{"formula": "Fe3Pd12Ga", "sg": "P4/mmm", "xc": "r²SCAN", "bulk elastic modulus [GPa]": 184}
{"formula": "Sr₃CuMnO₆", "sg": "C2/c, #15", "xc": "r²SCAN+U", "bulk elastic modulus [GPa]": 112}
{"formula": "Sr2SBr2", "sg": "R-3m", "xc": "vdW-DF3-opt2", "bulk elastic modulus [GPa]": 21}
{"formula": "Ba₂Cu₂ZrSe₅", "sg": "C2/m, #12", "xc": "r²SCAN+rVV10", "bulk elastic modulus [GPa]": 54}